Calculated properties

At the r²SCAN+rVV10 level, ZnCr$_2$O$_4$(100) on ZnGa$_2$O$_4$(100) shows a W$_{sep}$ of 5.44 J/m², a closest atomic contact across the interface of 1.98 Å and a dipole-induced potential shift at the interface of -0.608 eV.
At the r²SCAN+rVV10 level, Mo$_5$Ge$_3$(101) on Ta$_2$O$_5$(100) (remark: this method failed a lab check: work of separation) shows a W$_{sep}$ of 1.60 J/m².
According to r²SCAN+rVV10, Cu$_3$TaTe$_4$(110) on CuGaSe$_2$(101) has a W$_{sep}$ of 0.561 J/m², a closest atomic contact across the interface of 2.28 Å and a dipole-induced potential shift at the interface of -0.822 eV.
At the r²SCAN+rVV10 level, PrCd(100) on TbZn(110) shows a W$_{sep}$ of 1.89 J/m², a closest atomic contact across the interface of 2.67 Å and a contact potential difference of 0.252 eV.